compound, symmetry, case, method, γ [mJ/(mol K²)]
NaRh3B, "P6/mmm, hexagonal", on the lattice of NaPt3B, PBEsol+DMFT, 15.330
Hf2FeCu, Fm-3m, -, PBEsol+DMFT, 11.496
SrNi2In3, P6/mmm, -, PBEsol+DMFT, 10.656
TiPt, "P21/m, monoclinic", -, PBEsol+DMFT, 4.684
Ta2VNi, "P4/mmm, tetragonal", -, PBEsol+DMFT, 11.440
NbNiSi, "P4/nmm, tetragonal", -, PBEsol+DMFT, 7.353
Y3PtNi2, "P4/mmm, tetragonal", -, PBEsol+DMFT, 10.170
PtNi2Ge4, "R-3m, rhombohedral", "(0001)-oriented surface, 16.9 Å film", PBEsol+DMFT, 6.006